Computed values

| formula | space group | method | mean Bader effective charge Q<sub>B</sub> of La [e] | mean Bader effective charge Q<sub>B</sub> of Si [e] | mean Bader effective charge Q<sub>B</sub> of B [e] |
|---|---|---|---|---|---|
| B<sub>8</sub>La<sub>5</sub>Si<sub>2</sub> | P4/mbm, No. 127 | r2SCAN | 1.44 | -1.39 | -0.55 |